| Formula | Symmetry | Theory | Remark | Result |
|---|---|---|---|---|
| Ir | - | GGA-PBEsol | - | conventional cell volume 56.32 Å³; number of atoms in the cell 4 |
| tetragonal CrRhPt intermetallic | I4mm | r2SCAN meta-GGA | - | volume of the conventional unit cell (Z = 2) 83.88 Å³; volume per atom 13.98 Å³ |
| cubic PtTe2 (platinum telluride) | Pa-3 | r2SCAN meta-GGA | - | unit cell volume 294.2 Å³; number of formula units Z 4 |
| shandite-type Ni3Pb2Se2 | - | r2SCAN+rVV10 | - | unit cell volume (hexagonal axes) 388.3 Å³; number of atoms in the cell 21 |
| rhombohedral SrLa2SnO6 (strontium lanthanum tin oxide) | R32 | SevenNet-l3i5+D3(BJ) (machine-learned potential) | - | unit cell volume (hexagonal axes) 530.8 Å³; number of formula units Z 3; volume per atom 17.69 Å³ |
| monoclinic ordered NbPtS3Te0.5Se0.5 | Cm | GFN1-xTB (tight binding) | - | unit-cell volume (24 atoms) 403.4 Å³ |
| triclinic AgZnGaS3 (silver zinc gallium sulfide) | P1 | PET-OMAD-S (machine-learned potential) | - | cell volume V (Z = 1) 122.4 Å³ |
| cubic Mn3GaN (manganese gallium nitride) | Pm-3m | r2SCAN meta-GGA | - | unit cell volume 63.25 Å³; number of formula units Z 1 |
| rhombohedral Sc5CuSe6S2 | R3m | PET-MAD-S 1.6 (machine-learned potential) | - | cell volume V (hexagonal axes) 987.0 Å³; number of formula units Z 3 |
| BaO4 | P2/m | r2SCAN+rVV10 | - | conventional cell volume (Z = 1) 75.15 Å³; volume per atom 15.03 Å³ |
| monoclinic LiCu4B10C10N10I5 | Pm | r2SCAN+rVV10 | - | volume of the unit cell (Z = 2) 1176 Å³; volume per atom 14.70 Å³ |
| MnPdAu2 | I-4m2 | r2SCAN meta-GGA | - | unit-cell volume (8 atoms) 129.4 Å³ |
| triclinic Cu4Ge2SeS5 | P1 | r2SCAN meta-GGA | - | unit cell volume 225.4 Å³; number of formula units Z 1; volume per atom 18.78 Å³ |
| monoclinic La3Sc3As2S | Cm | r2SCAN meta-GGA | - | cell volume (18 atoms) 465.4 Å³ |
| BaSrZr2S6 | P-6m2 | GGA-PBEsol | - | volume of the conventional unit cell 239.6 Å³; number of formula units Z 1; volume per atom 23.96 Å³ |
| cubic ZnO (zinc oxide) | F-43m | PET-MAD-S 1.6+D3(BJ) (machine-learned potential) | - | unit-cell volume 93.37 Å³; number of formula units Z 4; volume per atom 11.67 Å³ |
| Ta3Nb2O11ClF | Pmmn | r2SCAN+D4 | - | volume of the unit cell 518.8 Å³; number of formula units Z 2 |
| Zn3Ge3As4F4 | Imm2 | GGA-PBE | - | unit cell volume (Z = 2) 592.8 Å³; volume per atom 21.17 Å³ |
| LaMg6Sn2 | C2/m | r2SCAN meta-GGA | - | volume of the conventional unit cell (18 atoms) 443.2 Å³; volume per atom 24.62 Å³ |
| tetragonal CsFeF4 (cesium iron fluoride) | I41/a | r2SCAN+U | - | unit cell volume (Z = 4) 490.6 Å³; volume per atom 20.44 Å³ |
| Cs2Ba2TiNb2O10 | Cmcm | r2SCAN meta-GGA | - | unit cell volume (68 atoms) 1064 Å³ |
| TlBi2Cl7 | P-1 | r2SCAN+rVV10 | - | volume of the unit cell (20 atoms) 569.6 Å³; volume per atom 28.48 Å³ |
| tetragonal Zn2SSe | P-4m2 | r2SCAN meta-GGA | - | cell volume 84.42 Å³; number of formula units Z 1; volume per atom 21.11 Å³ |
| monoclinic Rh2CuAl8 intermetallic | C2/m | GGA-PBEsol | - | unit cell volume 328.2 Å³; number of formula units Z 2 |
| hexagonal Ta2InC (tantalum indium carbide) | P63/mmc | r2SCAN meta-GGA | - | unit cell volume (Z = 2) 124.2 Å³ |
| trigonal Na2SrSe2 (sodium strontium selenide) | P-3m1 | PBEsol+D3(BJ) | - | volume of the unit cell 129.5 Å³; number of atoms in the cell 5 |
| trigonal AgAuHg intermetallic | P3m1 | r2SCAN+rVV10 | - | cell volume 55.59 Å³; number of atoms in the cell 3 |
| tetragonal Pt2Ag2Au5In3 intermetallic | P4/mmm | r2SCAN meta-GGA | - | cell volume (12 atoms) 213.5 Å³ |
| hexagonal MgCoMn3O8 (magnesium cobalt manganese oxide) | P63mc | GGA-PBEsol | not the ground state | unit cell volume (Z = 2) 259.6 Å³; volume per atom 9.985 Å³ |
| Sr2Ag3ZnGe4 | P-4m2 | r2SCAN meta-GGA | - | volume of the unit cell 213.9 Å³; number of atoms in the cell 10 |
| cubic GeSiO4 | F-43m | rigid-ion Morse (force field) | - | volume of the conventional unit cell 452.7 Å³; number of formula units Z 4; volume per atom 18.86 Å³ |
| rhombohedral In5N2P2As | R3m | HSE06 hybrid DFT | - | cell volume (hexagonal axes) 654.2 Å³; number of formula units Z 3 |